Computed values

Compound	Symmetry	Theory	Calculated energy gap [eV]
Y-Co compound Y$_2$Co$_3$	Cmce	r²SCAN	0.0
Ra$_7$Th(BO$_3$)$_6$	R$\bar{3}$	HSE	5.3